When La12Si6Bi (Im-3) is calculated with r2SCAN meta-GGA, the unit cell volume is 1167 Å³, the number of atoms in the cell is 38 and the volume per atom is 30.70 Å³.

We ran r2SCAN meta-GGA on Ti2MoCo (P4/mmm) and found that its unit cell volume (4 atoms) is 58.09 Å³ and its volume per atom is 14.52 Å³.

We ran RPBE on NaCuHg (P-6m2) (remark: doubtful: it relaxed to a cell whose proportions differ from the given one's by over 8%) and found that its unit cell volume (3 atoms) is 62.10 Å³.

We ran DFT (PBE) on MnZn5Te6 (P3m1) and found that its unit cell volume (12 atoms) is 359.7 Å³.

We ran r2SCAN+rVV10 on CsTaTe3 (P63/mmc) and found that its unit cell volume is 356.0 Å³ and its number of formula units Z is 2.

When SrIF (P63/mmc) is calculated with r2SCAN meta-GGA, the unit cell volume is 157.6 Å³ and the number of formula units Z is 2.

When Sr3IrO6 (C2/m) is calculated with r2SCAN meta-GGA, the unit cell volume (20 atoms) is 298.0 Å³.

We ran r2SCAN+rVV10 on CsPaO3 (Pm-3m) and found that its unit cell volume (5 atoms) is 86.10 Å³.

When calcite-type ScBO3 is calculated with SCAN+rVV10, the unit cell volume (hexagonal axes, Z = 6) is 298.7 Å³.

We ran r2SCAN meta-GGA on Y2Ni3Zn (R-3m) and found that its unit cell volume (hexagonal axes, Z = 3) is 287.1 Å³.

We ran r2SCAN+rVV10 on NbMoS3Se (P3m1) and found that its unit cell volume (Z = 1) is 116.6 Å³.

When α-CuGaO2 is calculated with r2SCAN+U+rVV10, the unit cell volume (hexagonal axes, 12 atoms) is 129.8 Å³ and the volume per atom is 10.82 Å³.